KNiO2 (C2/m) / r2SCAN+U / unit-cell volume (Z = 2) 94.40 Å³
Re3N (P-6m2) / DFT (r2SCAN) / unit-cell volume (4 atoms) 48.85 Å³